Computed values

Formula, Space group, Functional, Electron effective mass [m0]
InAgLa2S5, "Cmc21, No. 36", r2SCAN, 0.54